{"formula": "Zr2Te3", "sg": "R-3", "xc": "r²SCAN+rVV10", "formation energy [eV atom⁻¹]": -1.08}